{"compound": "AuNiPb2", "space_group": "P-3m1", "system": "biaxial ε∥ = -3.6%, (10-10) plane", "method": "DFT-HSE06", "minimum optical phonon frequency ω_min at the Γ point (imaginary modes negative) [cm⁻¹]": 70.61}
{"compound": "MoPt3", "space_group": "Pmmn", "method": "DFT-PBEsol", "minimum optical phonon frequency ω_min at the Γ point (imaginary modes negative) [cm⁻¹]": 90.09}
{"compound": "CoPd2Zr", "space_group": "P4/mmm", "method": "MACE-MPA-0 (machine-learned potential)", "minimum optical phonon frequency ω_min at the Γ point (imaginary modes negative) [cm⁻¹]": 131.0}
{"compound": "ScW5", "space_group": "Cmmm", "method": "PET-MAD-S 1.6 (machine-learned potential)", "minimum optical phonon frequency ω_min at the Γ point (imaginary modes negative) [cm⁻¹]": 137.8}
{"compound": "Ge5S2Se2Te", "space_group": "R3m", "method": "DFT-r2SCAN", "remark": "doubtful: it relaxed to a cell whose proportions differ from the given one's by over 8%", "minimum optical phonon frequency ω_min at the Γ point (imaginary modes negative) [cm⁻¹]": 36.33, "isotropic average of the lattice thermal conductivity tensor at 300 K [W m-1 K-1]": 1.173, "κL perpendicular to c at 300 K [W m-1 K-1]": 1.466, "κph ∥ c at 300 K [W m-1 K-1]": 0.587, "orientation-averaged phonon thermal conductivity at 300 K for isotopically pure material [W m-1 K-1]": 1.178}
{"compound": "SiGeO4", "space_group": "P2/c", "method": "DFT-r2SCAN", "minimum optical phonon frequency ω_min at the Γ point (imaginary modes negative) [cm⁻¹]": 214.1, "isotropic average of the lattice thermal conductivity tensor at 300 K [W m-1 K-1]": 30.20, "orientation-averaged phonon thermal conductivity at 300 K for isotopically pure material [W m-1 K-1]": 31.32}
{"compound": "post-perovskite MgGeO3", "space_group": "Cmcm", "system": "+2% biaxial strain in the (010) plane", "method": "DFT-r2SCAN", "minimum optical phonon frequency ω_min at the Γ point (imaginary modes negative) [cm⁻¹]": 94.84, "one-third of the trace of the high-frequency dielectric tensor": 3.735, "directionally averaged long-wavelength refractive index": 1.933, "lab value": "unstrained MgGeO3 (phase not stated): refractive index = 1.759 (at 589 nm, greatest principal value)"}
{"compound": "CSi3", "space_group": "P-6m2", "system": "biaxial ε∥ = +0.75%, (0001) plane", "method": "DFT-HSE06", "minimum optical phonon frequency ω_min at the Γ point (imaginary modes negative) [cm⁻¹]": 86.00}